{"formula": "BeTe", "sg": "F-43m", "case": "temperature: 300", "xc": "Boltzmann equation in r2SCAN+rVV10", "isotropically averaged lattice contribution to the thermal conductivity at 300 K (vdW-corrected r2SCAN) [W m⁻¹ K⁻¹]": 83.4, "lattice thermal conductivity along the least conductive direction at 300 K (BTE, r2SCAN) [W m⁻¹ K⁻¹]": 83.42, "ratio of maximum to minimum directional lattice thermal conductivity at 300 K from the Boltzmann transport equation with the r2SCAN functional": 1.00, "r2SCAN Boltzmann-equation mean phonon linewidth relative to frequency at 300 K [%]": 0.20, "coherence fraction κ_C/(κ_P + κ_C) at 300 K from r2SCAN BTE calculations [%]": 0.26}